First-principles data

crystal; space group; functional; remark; magnetic moment [μB per formula unit]
orthorhombic rubidium cobalt oxide RbCoO2; Cmce, no. 64; r2SCAN+rVV10; -; 0.00
Y17Bi6ScO36; P1; r2SCANh; -; 0.00
Cs2U2Te5; Cmce; r2SCAN+rVV10; -; 4.00
RbTl2VI6; R3; r2SCAN+U+rVV10; -; 2.0
monoclinic scandium zirconium nitride Sc5ZrN4; C2/m, no. 12; r2SCAN+rVV10; -; 0.00
monoclinic TiTaSbO6; Cc, no. 9; r2SCANh; -; 0.00
InAl2P3; Cmc21; r²SCAN; -; 0.00
cubic sodium manganese hydride NaMnH3; Pm-3m, no. 221; r²SCAN; -; 4.17
Tb2Fe12As7; P-6; r²SCAN; 4f moments left out; 0.00
hexagonal intermetallic Pr23Ru7Tl4; P63mc, no. 186; r²SCAN; 4f moments left out; 0.52
KZnSb2; P4/nmm; r2SCAN+rVV10; -; 0.00
monoclinic magnesium niobium nitride Mg2NbN3; C2/c, no. 15; r²SCAN; -; 0.00
rhombohedral Na2CoTeO6; R3, no. 146; r2SCAN+U; -; 0.00
orthorhombic praseodymium nickel silicide PrNiSi2; Cmcm, no. 63; GGA-PBEsol; 4f moments left out; 0.00
tetragonal thallium cyanamide; I4/mmm, no. 139; r2SCAN+rVV10; -; 0.00
trigonal Mn2OTe; P3m1, no. 156; GGA-PBE; another spin order may be lower; 8.58